Simulation summary

barium strontium fluoride (Ba2SrF8) (C2/m, monoclinic)
functional: DFT-r2SCAN
magnetic moment per formula unit: 0.00 μB

lithium dysprosium indium chloride (LiDyIn2Cl6) (R3, rhombohedral)
functional: DFT-r2SCAN
remark: 4f moments left out
magnetic moment per formula unit: 0.00 μB

neptunium selenide (NpSe3) (Pm-3n, cubic)
functional: r2SCAN+rVV10
remark: the magnetic order is undecided
magnetic moment per formula unit: 3.01 μB

Ba2OTe (P4/nmm, tetragonal)
functional: DFT-PBE
magnetic moment per formula unit: 0.00 μB

barium calcium ruthenium selenide (Ba2CaRuSe6) (I4/m, tetragonal)
functional: DFT-HSE06
magnetic moment per formula unit: 0.00 μB

intermetallic TcCo2Ga4 (P4/mmm, tetragonal)
functional: DFT-r2SCAN
remark: the magnetic order is undecided
magnetic moment per formula unit: 0.00 μB

indium carbide (In5C3) (P2, monoclinic)
functional: DFT-r2SCAN
magnetic moment per formula unit: 0.00 μB

tantalum niobium selenide (Ta2NbSe2) (I4/mmm, tetragonal)
functional: vdW-DF3-opt2
magnetic moment per formula unit: 0.00 μB

yttrium uranium oxide (YUO4) (I41/amd, tetragonal)
functional: DFT-r2SCAN
magnetic moment per formula unit: 1.00 μB

NaCa2Ir3O9 (Cmcm)
functional: DFT-r2SCAN
remark: the magnetic order is undecided
magnetic moment per formula unit: 3.85 μB

intermetallic TiAlCo6 (P4/mmm, tetragonal)
functional: DFT-PBE
magnetic moment per formula unit: 6.34 μB

VCsAs2O7 (C2, monoclinic)
functional: CAM-B3LYP
remark: another spin order may be lower
magnetic moment per formula unit: 2.00 μB